Simulation summary

At the DFT-PBEsol level, cesium silver bismuth chloride double perovskite in Fm-3m, no. 225 (at 2 GPa) shows a lowest optical-branch frequency at the BZ center (negative for an imaginary mode) of -27.84 cm-1. At the rSCAN level, MoWC2 in P-3m1 shows a volume of 10.5 Å³ per atom.